Computed values

At the r2SCAN meta-GGA level, K8Na3GaAl4F24 (space group No. 221) shows a cell volume (Z = 1) of 552.8 Å³.